[r2SCAN] ScMnAl (Imma, no. 74): elastic modulus c11 = 160 GPa, elastic modulus c12 = 30.3 GPa, elastic modulus c13 = 42.6 GPa, elastic modulus c22 = 175 GPa, elastic modulus c23 = 39.2 GPa, elastic modulus c33 = 163 GPa
[r2SCAN] Ga4Bi (Imma, no. 74) (remark: elastically unstable): elastic modulus c44 = 16.8 GPa, elastic modulus c55 = -2.0 GPa, elastic modulus c66 = 21.9 GPa
[r2SCAN] TiTa2NbB4 (Pmm2, no. 25): elastic modulus c11 = 558 GPa, elastic modulus c12 = 160 GPa, elastic modulus c13 = 130 GPa, elastic modulus c22 = 510 GPa, elastic modulus c23 = 138 GPa, elastic modulus c33 = 534 GPa
[r2SCAN+rVV10] Ba2GeO2Te2 (P2_1/m, no. 11): elastic modulus c44 = 16.7 GPa, elastic modulus c55 = 25.1 GPa, elastic modulus c66 = 23.2 GPa, elastic modulus c15 = -3.2 GPa, elastic modulus c25 = 2.3 GPa, elastic modulus c35 = -0.3 GPa
[r2SCAN+rVV10] Cu3TaTe3Se (R3m, no. 160): elastic modulus c11 = 78.6 GPa, elastic modulus c12 = 25.2 GPa, elastic modulus c13 = 20.1 GPa, elastic modulus c33 = 65.7 GPa, elastic modulus c44 = 24.0 GPa, elastic modulus c14 = 0.7 GPa
[r2SCAN] Ba8In2P (C2/m, no. 12): elastic modulus c11 = 18.4 GPa, elastic modulus c12 = 9.1 GPa, elastic modulus c13 = 9.1 GPa, elastic modulus c22 = 23.7 GPa, elastic modulus c23 = 5.9 GPa, elastic modulus c33 = 16.6 GPa
[r2SCAN+U] CoFe(PO4)2 (P1, no. 1): elastic modulus c11 = 169 GPa, elastic modulus c12 = 118 GPa, elastic modulus c13 = 111 GPa, elastic modulus c22 = 196 GPa, elastic modulus c23 = 115 GPa, elastic modulus c33 = 222 GPa
[r2SCAN+rVV10] La6P5Se (C2/m): elastic modulus c11 = 138 GPa, elastic modulus c12 = 41.7 GPa, elastic modulus c13 = 55.8 GPa, elastic modulus c22 = 139 GPa, elastic modulus c23 = 55.8 GPa, elastic modulus c33 = 124 GPa
[r2SCAN] Mg3Au4Zn2 (C2/m): elastic modulus c46 = -9.9 GPa
[r2SCAN] YCuS2 (P2/m, no. 10): elastic modulus c11 = 139 GPa, elastic modulus c12 = 47.1 GPa, elastic modulus c13 = 38.1 GPa, elastic modulus c22 = 151 GPa, elastic modulus c23 = 34.6 GPa, elastic modulus c33 = 123 GPa
[r2SCAN] rubidium-intercalated graphite (RbC8): elastic modulus c11 = 626 GPa, elastic modulus c12 = 84.7 GPa, elastic modulus c13 = 5.6 GPa, elastic modulus c22 = 626 GPa, elastic modulus c23 = 6.2 GPa, elastic modulus c33 = 48.0 GPa
[r2SCAN] RbNaTiO3 (C2/c, no. 15): elastic modulus c46 = -0.9 GPa
[r2SCAN] PuB2C (R-3m): elastic modulus c11 = 420 GPa, elastic modulus c12 = 74.0 GPa, elastic modulus c13 = 60.5 GPa, elastic modulus c33 = 252 GPa, elastic modulus c44 = 89.7 GPa, elastic modulus c14 = 0.6 GPa
[r2SCAN] Ca2Rh2AsP (Pmc2_1, no. 26): elastic modulus c44 = 32.7 GPa, elastic modulus c55 = 34.7 GPa, elastic modulus c66 = 29.2 GPa
[r2SCAN] Ni3Rh2B2 (C2/m, no. 12): elastic modulus c44 = 127 GPa, elastic modulus c55 = 86.1 GPa, elastic modulus c66 = 121 GPa, elastic modulus c15 = 6.0 GPa, elastic modulus c25 = -20.9 GPa
[r2SCAN] Ho2Ni2Pb (Cmmm): elastic modulus c44 = 43.3 GPa, elastic modulus c55 = 33.3 GPa, elastic modulus c66 = 51.0 GPa
[r2SCAN] ScCuIn2 (Cmcm, no. 63): elastic modulus c44 = 41.9 GPa, elastic modulus c55 = 71.3 GPa, elastic modulus c66 = 29.8 GPa
[r2SCAN+U and HSE06] BaBi3Fe3TiO12 (R3, no. 146): elastic modulus c11 = 237 GPa, elastic modulus c12 = 100 GPa, elastic modulus c13 = 40.2 GPa, elastic modulus c33 = 162 GPa, elastic modulus c44 = 36.3 GPa, elastic modulus c14 = -24.3 GPa
[r2SCAN+rVV10] NiCoSe4 (P2/m): elastic modulus c11 = 62.6 GPa, elastic modulus c12 = 33.8 GPa, elastic modulus c13 = 36.6 GPa, elastic modulus c22 = 163 GPa, elastic modulus c23 = 67.0 GPa, elastic modulus c33 = 167 GPa
[r2SCAN+U] Sr2FeO3F (P4/nmm): elastic modulus c11 = 177 GPa, elastic modulus c12 = 89.9 GPa, elastic modulus c13 = 68.4 GPa, elastic modulus c33 = 179 GPa, elastic modulus c44 = 42.2 GPa, elastic modulus c66 = 77.8 GPa
[r2SCAN] Ir4Al (I4/m): elastic modulus c11 = 470 GPa, elastic modulus c12 = 246 GPa, elastic modulus c13 = 229 GPa, elastic modulus c33 = 446 GPa, elastic modulus c44 = 195 GPa, elastic modulus c66 = 183 GPa
[r2SCAN+U] Li6FeCl8 (I4/mmm, no. 139): elastic modulus c11 = 59.9 GPa, elastic modulus c12 = 13.1 GPa, elastic modulus c13 = 19.8 GPa, elastic modulus c33 = 51.5 GPa, elastic modulus c44 = 22.8 GPa, elastic modulus c66 = 1.3 GPa
[r2SCAN+U+rVV10] MnPdO4 (C2/m, no. 12): elastic modulus c46 = -46.3 GPa
[r2SCAN] Sr2In3Al (Cm, no. 8): elastic modulus c11 = 78.3 GPa, elastic modulus c12 = 27.0 GPa, elastic modulus c13 = 18.9 GPa, elastic modulus c22 = 77.8 GPa, elastic modulus c23 = 24.4 GPa, elastic modulus c33 = 78.0 GPa